First-principles data

DFT-r2SCAN predicts that IrRhTi6 (#65) has a mean Bader charge (Ti) of 0.79 e, a mean Bader charge (Rh) of -2.13 e and a mean Bader charge (Ir) of -2.63 e.

DFT-r2SCAN gives GaZnCu4TiSc (#123) a states at the Fermi level per eV per atom of its element (Sc 3d) of 0.81, a states at the Fermi level per eV per atom of its element (Ti 3d) of 1.07, a states at the Fermi level per eV per atom of its element (Cu 3d) of 0.11, a states at the Fermi level per eV per atom of its element (Zn 3d) of 0.008, a states at the Fermi level per eV per atom of its element (Ga 4s) of 0.019 and a states at the Fermi level per eV per atom of its element (Ga 4p) of 0.21.

SevenNet-0 (machine-learned potential) gives ordered BaTe0.6S0.2Se0.2 (#8) a lowest optical phonon at the zone centre (negative if imaginary) of 35.96 cm⁻¹.

r²SCAN+rVV10 with HSE06 band edges gives P63/mmc Co(10-11) on Pnma ScAlO3(110) (remark: this method failed a lab check: a barrier's change between two metals on one substrate) an electron barrier of 2.34 eV and a hole barrier of 4.20 eV.

r²SCAN+rVV10 gives N2S3Cl (#61) a density of 2.34 g/cm³, an energy above competing phases of 347 meV/atom and a cohesive energy of 3.09 eV/atom.

DFT-r2SCAN predicts that PbCaBa (#62) (at 600 kelvin) has a median free path (heat carriers) of 13 nm, a median speed (heat carriers) of 1.4 km/s and a median lifetime (heat carriers) of 9.3 ps.

dielectric-dependent PBE0 gives a-Y0.8Mg0.2O1.4/4H-SiC (remark: a learned potential made the glass) a calculated insulator gap of 5.812 eV.

r²SCAN+rVV10 gives Ca4Sn3S5 (I4/mmm) a density of 3.76 g/cm³, an energy above competing phases of 178 meV/atom, a cohesive energy of 4.45 eV/atom and a states at Fermi level of 0.14 per eV per atom.

DFT-HSE06 predicts that fluorine on the oxygen site in lead fluoride sulfate (Pb2(SO4)F2) (#15) (at (0.09, 0.36, 0.29), Wyckoff 8f) has a transition level above valence band (+1/-1) of 2.44 eV and a transition level below conduction band (+1/-1) of 2.62 eV.

DFT-r2SCAN predicts that TlInCr2O8·2H2O (#12) has a mean Bader charge (Tl) of 0.91 e, a mean Bader charge (In) of 2.11 e, a mean Bader charge (Cr) of 2.20 e, a mean Bader charge (O) of -1.00 e and a mean Bader charge (H) of 0.66 e.

r²SCAN+rVV10 gives P-4m2 InGaP2 (100) [zincblende (110)] on C2/c zirconium molybdate (001) a work of separation of 0.618 J/m², a shortest distance across of 1.97 Å and an interface dipole of 0.0797 eV.

DFT-r2SCAN gives Ni7Pt5 (C2/m) a resistivity times mean free path along worst axis of 12.2 ×10⁻¹⁶ Ω m² and a spin polarisation of current of 17 %.

r²SCAN+rVV10 gives VK2RbSe4 (#121) a quadrupole coupling size (K) of 4.23 MHz, a highest NQR line (K) of 2.12 MHz, a field gradient Vzz (V) of 0.131 ×10²¹ V/m², a field gradient's asymmetry (V) of 0.00, a quadrupole coupling size (V) of 0.165 MHz and a highest NQR line (V) of 0.035 MHz.

r²SCAN+U gives the (10-14) surface plane of MnGeB2O6 (#148) (top layer O, then O and B) a filled surface states above valence top of 0.63 eV, an empty surface states below conduction bottom of 0.37 eV and a tensile surface stress averaged over directions of 2.1 N/m.

r²SCAN+rVV10 gives K3Po2S (#189) a width of hyperbolic range of 2.35 eV and a mean interband ε2 from 800 to 2500 nm of 0.14.

r²SCAN + SOC gives holes in w-BN (P63mc) a Seebeck coefficient at 600 K (doping 1e+18 per cm³) of 636 μV/K, a Seebeck coefficient at 600 K (doping 1e+19 per cm³) of 438 μV/K, a Seebeck coefficient at 600 K (doping 1e+20 per cm³) of 244 μV/K and a Seebeck coefficient at 600 K (doping 1e+21 per cm³) of 89 μV/K.

DFT-r2SCAN predicts that Ba5Ru2O11 (#15) has a bulk over shear modulus of 2.19, a longitudinal sound speed of 4.84 km/s, a transverse sound speed of 2.58 km/s, a mean sound speed of 2.88 km/s, a Debye temperature of 344 K and a minimum lattice thermal conductivity of 0.89 W/(m K).

DFT-PBEsol gives Ni4Au5 (#12) (spin-restricted) (remark: doubtful) a density of states within about 0.4 eV of the Fermi level of 1.612 states/eV per atom.

r²SCAN+rVV10 gives LiFrPo (#129) (at 300 kelvin) a cubic forces at classical thermal displacements percent of harmonic of 26, a four phonon percent of heat carrying phonons scattering of 14 and a tunnelling percent of conductivity of 6.

vdW-DF2 predicts that a neutral scandium-site vacancy (next to 1 As and 5 Te) in Sc3AsTe3 (#11) (vs. pure elements, 28 atoms/cell) (remark: doubtful: it includes the strain energy of another functional's geometry) has a defect formation energy of 4.01 eV.

DFT-r2SCAN predicts that rock-salt RbBr (Fm-3m) has a net moment of 0.00 μB/atom.

DFT-r2SCAN gives Ir3Mn (#221) a density of 18.83 g/cm³, a cohesive energy of 6.37 eV/atom and a states at Fermi level of 0.95 per eV per atom.

DFT-HSE06 gives a random substitutional alloy of Sr(GdxY1−x)2O4 (x = 0.375) (#62) a calculated band gap of 5.19 eV.

r²SCAN+rVV10 gives La4SrAs5 (#71) a permittivity at 633 nm (ε1) of 4.9 and a permittivity at 633 nm (ε2) of 6.1.